Computed values

- NiRu2Al3 (space group P4/mmm): DFT-r2SCAN resistivity times mean free path along worst axis 17.3 ×10⁻¹⁶ Ω m²
- Ti2Pt8Si (space group Immm, orthorhombic): DFT-r2SCAN resistivity times mean free path along worst axis 73.6 ×10⁻¹⁶ Ω m²
- Sr3Rh4As4 (space group Pmmm, orthorhombic): DFT-r2SCAN resistivity times mean free path along worst axis 38.7 ×10⁻¹⁶ Ω m²
- La4ZrSn3 (space group I4/mcm, tetragonal): DFT-r2SCAN resistivity times mean free path along worst axis 40.4 ×10⁻¹⁶ Ω m², spin polarisation of current 3 %
- La2Ag3In4Al (space group P-4m2, tetragonal): DFT-r2SCAN resistivity times mean free path along worst axis 30.4 ×10⁻¹⁶ Ω m²
- Rh5IrZn4 (space group P4/mmm, tetragonal): DFT-r2SCAN resistivity times mean free path along worst axis 31.4 ×10⁻¹⁶ Ω m²
- Sr3Au3Zn8 (space group Immm, orthorhombic): DFT-r2SCAN resistivity times mean free path along worst axis 20.0 ×10⁻¹⁶ Ω m²
- Ca3LaIn2 (space group Pmc21): DFT-r2SCAN resistivity times mean free path along worst axis 50.5 ×10⁻¹⁶ Ω m²